Simulation summary

| Crystal | Symmetry | Case | Method | Remark | Result |
|---|---|---|---|---|---|
| Na2HgBr2Cl2 | Cmmm | - | DFT (r2SCAN) | - | average electron effective mass 0.41 m_e |
| Cu(111) on LaPO4(010) (monazite structure) | - | - | r2SCAN+rVV10 | - | interlayer distance at the interface 2.06 angstrom |
| Pt₂La₂Ca(100) surface | P4/mbm | 11.9 Å slab | DFT (r2SCAN) | - | DOS near EF (about ±0.2 eV) 0.884 states/eV per atom |
| alpha-quartz SiO2 | P3221 | Al on Si's site next to B on Si's site | PBE0 | the host may rearrange around Al_Si–B_Si(0) | binding energy (> 0 is attractive) for (Al_Si-B_Si)⁰ from Al_Si⁰ + B_Si⁰ 1.31 eV |